{"formula": "Rb2FeSe2O6", "sg": "R-3m", "xc": "OFR2", "remark": "another spin order may be lower", "magnetic moment [μB per formula unit]": 4.00}
{"formula": "V₃Cr₂C₂N₃", "sg": "R3m", "xc": "N12", "remark": "another spin order may be lower", "magnetic moment [μB per formula unit]": 4.38}
{"formula": "Zr₂AuSb₃", "sg": "P4̄m2", "xc": "DFT (r2SCAN)", "magnetic moment [μB per formula unit]": 0.00}
{"formula": "PbCu₂₃GeAs₇S₃₂", "sg": "Cm", "xc": "DFT (r2SCAN)", "magnetic moment [μB per formula unit]": 0.00}
{"formula": "NaBaWMoO₆", "sg": "F4̄3m", "xc": "r²SCAN+U", "magnetic moment [μB per formula unit]": 0.00}
{"formula": "K3AuHgC16", "sg": "P-6m2", "xc": "DFT (r2SCAN)", "magnetic moment [μB per formula unit]": 0.00}
{"formula": "K₂LiCaAu", "sg": "P4/nmm", "xc": "DFT (r2SCAN)", "magnetic moment [μB per formula unit]": 0.00}
{"formula": "Fe₃Rh₂TeSe₁₂", "sg": "P2/m", "xc": "DFT (r2SCAN)", "magnetic moment [μB per formula unit]": 0.00}
{"formula": "Li₂NiP₂O₇", "sg": "P2₁", "xc": "r²SCAN+U", "magnetic moment [μB per formula unit]": 0.00}
{"formula": "vanadium(IV) selenide", "sg": "P3̄m1", "xc": "PBE+D3(BJ)", "magnetic moment [μB per formula unit]": 0.53}
{"formula": "sodalite-type zinc monoselenide", "xc": "r²SCAN+rVV10", "magnetic moment [μB per formula unit]": 0.00}
{"formula": "BeRh₂O₄", "sg": "Fd3̄m", "xc": "DFT (r2SCAN)", "magnetic moment [μB per formula unit]": 0.00}
{"formula": "AgHgZnInSeS₃", "sg": "P1", "xc": "HSEsol", "magnetic moment [μB per formula unit]": 0.00}
{"formula": "Cs₂MnSnSe₄", "sg": "Fddd", "xc": "r²SCAN+rVV10", "magnetic moment [μB per formula unit]": 0.00}
{"formula": "TaSbO₅", "sg": "P2₁/c", "xc": "DFT (r2SCAN)", "magnetic moment [μB per formula unit]": 0.00}
{"formula": "KNaSr₃Ir₈Si₈", "sg": "I4mm", "xc": "DFT (r2SCAN)", "magnetic moment [μB per formula unit]": 0.00}
{"formula": "Cs₈Hf₅O₂H₂F₃₀", "sg": "P1̄", "xc": "r²SCAN+rVV10", "magnetic moment [μB per formula unit]": 0.00}
{"formula": "Na₇O₃(OH)", "sg": "Cmc2₁", "xc": "r²SCAN+rVV10", "magnetic moment [μB per formula unit]": 0.00}
{"formula": "Gd₃Sc₃TeO₁₂", "sg": "R3", "xc": "HISS", "remark": "another spin order may be lower", "magnetic moment [μB per formula unit]": 21.00}
{"formula": "TiCo₅Bi", "sg": "P6₃mc", "xc": "DFT (r2SCAN)", "magnetic moment [μB per formula unit]": 6.98}
{"formula": "Na₂FeO₃", "sg": "Cc", "xc": "DFT (r2SCAN)", "magnetic moment [μB per formula unit]": 0.00}
{"formula": "dysprosium dihydride", "sg": "Fm3̄m", "xc": "DFT (r2SCAN)", "remark": "4f moments left out", "magnetic moment [μB per formula unit]": 0.00}
{"formula": "YMoSbO₆", "sg": "Pca2₁", "xc": "DFT-PBEsol", "magnetic moment [μB per formula unit]": 0.00}
{"formula": "Y2Co2In", "sg": "Immm", "xc": "WC", "magnetic moment [μB per formula unit]": 0.53}
{"formula": "rhombohedral BiAlO₃", "sg": "R3c", "xc": "rev-vdW-DF2", "magnetic moment [μB per formula unit]": 0.00}
{"formula": "barium metasilicate", "sg": "R3̄m", "xc": "DFT (r2SCAN)", "magnetic moment [μB per formula unit]": 0.00}
{"formula": "Cs₂RbFe(CN)₆", "sg": "P2₁/c", "xc": "DFT (r2SCAN)", "magnetic moment [μB per formula unit]": 1.00}
{"formula": "spinel zinc indate", "xc": "r²SCAN+U", "magnetic moment [μB per formula unit]": 0.00}
{"formula": "MnThI₆", "sg": "R3", "xc": "r²SCAN+U", "remark": "the magnetic order is undecided", "magnetic moment [μB per formula unit]": 0.00}
{"formula": "CsRb₄Tl₃Sn₈O₁₂", "sg": "R3", "xc": "DFT (r2SCAN)", "magnetic moment [μB per formula unit]": 0.00}
{"formula": "Y₂MoO₂", "sg": "I4/mmm", "xc": "hybrid DFT (HSE06)", "remark": "another spin order may be lower", "magnetic moment [μB per formula unit]": 4.00}
{"formula": "TiCoSi", "sg": "Pnma", "xc": "DFT-PBE", "magnetic moment [μB per formula unit]": 0.00}